| formula | space group | case | functional | result |
|---|---|---|---|---|
| CuSbS | #31 | - | DFT-LDA | density of states within about 0.2 eV of the Fermi energy 0.344 states/eV per atom |
| Ca₃MgGe₆ | #6 | - | GGA-PBEsol | density of states within about 0.2 eV of the Fermi energy 0.169 states/eV per atom |
| tin triphosphide (SnP₃) | #25 | keeping the SnAs₃ lattice | GGA-PBEsol | density of states within about 0.2 eV of the Fermi energy 0.432 states/eV per atom |
| MgCo₂BiO₆ | #146 | under biaxial strain of -3% in the (0001) plane, other dimensions fixed | GGA-PBEsol | density of states within about 0.2 eV of the Fermi energy 0.368 states/eV per atom; strain-induced change in total energy 30.79 meV per atom; average in-plane stress (tensile positive) -17.21 GPa |
| Ti₃Au | #123 | +1% (001) biaxial strain | HSE06 hybrid DFT | density of states within about 0.2 eV of the Fermi energy 0.561 states/eV per atom; average vF 2.860 10⁵ m/s; strain-induced change in total energy 2.201 meV per atom; average in-plane stress (tensile positive) 1.931 GPa |
| Mg2SnHg2S5 | R3m | at 12 GPa | WC | density of states within about 0.2 eV of the Fermi energy 0.131 states/eV per atom |
| Y₂PdTe | #166 | - | r²SCAN+SOC | density of states within about 0.2 eV of the Fermi energy 0.621 states/eV per atom; average vF 3.273 10⁵ m/s |
| Mg6Pd2Cu | P-3m1 | - | HSE06 hybrid DFT | density of states within about 0.2 eV of the Fermi energy 0.310 states/eV per atom |
| Y5InAl4 | P4/mmm | - | HSE06 hybrid DFT | density of states within about 0.2 eV of the Fermi energy 0.296 states/eV per atom |
| MnFeB₂ (010) | #38 | d_slab = 7.2 Å | HISS | density of states within about 0.2 eV of the Fermi energy 0.207 states/eV per atom; degree of spin polarisation around EF 16.57 %; largest atomic spin magnetic moment 3.810 μ_B |
| CsCl-type RhIn | Pm-3m | -2% biaxial strain in the (001) plane | WC | density of states within about 0.2 eV of the Fermi energy 0.364 states/eV per atom; average vF 6.128 10⁵ m/s |
| MoAlSi | #153 | keeping the TaAlSi lattice | r2SCAN meta-GGA | density of states within about 0.2 eV of the Fermi energy 0.557 states/eV per atom |